Computed values

* Ga3Al3As3SbP2 [P31m]: r2SCAN unit cell volume (12 atoms) 274.1 Å³
* tetragonal Co4NiAl5 [P4/mmm]: HSE06 unit-cell volume (Z = 1) 112.5 Å³
* hexagonal Hf2RuAl3 [P6_3/mmc]: r2SCAN unit cell volume 200.2 Å³, number of atoms in the cell 12, volume per atom 16.69 Å³
* rock-salt CoO [Fm-3m]: rev-vdW-DF2 conventional cell volume 72.16 Å³, number of formula units Z 4
* hexagonal Nb5C6 [P6_3/mcm]: r2SCAN unit-cell volume 264.4 Å³, number of formula units Z 2
* cubic LiZrPdAl [F-43m]: SCAN cell volume (Z = 4) 252.3 Å³
* MgZnO2 [P-6m2]: MACE-MPA-0 (machine-learned potential) volume of the unit cell 46.16 Å³, number of formula units Z 1, volume per atom 11.54 Å³
* rock-salt PbSe [Fm-3m]: r2SCAN unit cell volume 235.8 Å³, number of atoms in the cell 8
* triclinic Nb2F13 [P-1]: r²SCAN+rVV10 unit cell volume 201.6 Å³, number of formula units Z 1
* orthorhombic ordered Ge0.5Si0.5C [Pmm2]: TPSS conventional cell volume (4 atoms) 47.17 Å³, volume per atom 11.79 Å³
* orthorhombic Sc2HfN3 [Immm]: PBEsol unit-cell volume 134.2 Å³, number of formula units Z 2
* rhombohedral Al4C2Ge [R3m]: PBE cell volume (hexagonal axes, 21 atoms) 308.6 Å³
* hexagonal SrCO3 [P-62m]: r2SCAN unit-cell volume (Z = 3) 191.0 Å³
* Ag [Im-3m]: GFN1-xTB (tight binding) conventional cell volume 38.13 Å³, number of atoms in the cell 2
* Ru2PtPdNi4 [Pmm2]: r2SCAN unit cell volume (Z = 1) 100.1 Å³
* TiWNi2Si4 [P2/m]: PBEsol cell volume V (8 atoms) 104.0 Å³
* orthorhombic BaSrFe2O5 [Immm]: r2SCAN unit cell volume 250.2 Å³, number of formula units Z 2, volume per atom 13.90 Å³
* rhombohedral FeCrO3 [R-3]: r²SCAN+U unit cell volume (hexagonal axes, Z = 6) 298.2 Å³, volume per atom 9.940 Å³
* VRhPtZn [I-4m2]: PBEsol (remark: doubtful: it relaxed to a cell whose proportions differ from the given one's by over 8%) unit cell volume 108.2 Å³, number of atoms in the cell 8, volume per atom 13.52 Å³
* rhombohedral BiSb [R3m]: r²SCAN+rVV10 volume of the unit cell (hexagonal axes, 6 atoms) 199.1 Å³, volume per atom 33.18 Å³
* orthorhombic LiNb2O5 [Pnma]: PBEsol unit-cell volume 427.2 Å³, number of atoms in the cell 32, volume per atom 13.35 Å³
* CeMgOsSi [P4/nmm]: r2SCAN unit-cell volume (Z = 2) 191.8 Å³
* trigonal Fe2Ga [P-3m1]: PBEsol unit cell volume (Z = 1) 35.59 Å³
* tetragonal NiMnTaO6 [P4_2nm]: r²SCAN+U unit cell volume (Z = 2) 184.1 Å³
* hcp Hf [P6_3/mmc]: PBEsol unit cell volume (2 atoms) 43.20 Å³
* tetragonal BePbN2 [I-42d]: MACE-MPA-0 (machine-learned potential) volume of the conventional unit cell (Z = 4) 192.1 Å³, volume per atom 12.00 Å³
* HgZnF4 [I41/a]: r²SCAN+rVV10 cell volume 307.2 Å³, number of formula units Z 4, volume per atom 12.80 Å³
* orthorhombic Al2SiO5 [Cmcm]: MACE-MPA-0 (machine-learned potential) cell volume V (Z = 4) 303.5 Å³
* monoclinic ZrGe2SiO8 [C2/m]: MACE-MPA-0 (machine-learned potential) cell volume 240.9 Å³, number of formula units Z 2
* tetragonal SrAg2SiSe4 [I-42m]: r2SCAN unit cell volume (16 atoms) 401.8 Å³
* trigonal MgZn2P2 [P-3m1]: r2SCAN cell volume (5 atoms) 86.35 Å³
* orthorhombic WNb2Mo3 [Cmmm]: PBEsol unit cell volume 192.3 Å³, number of formula units Z 2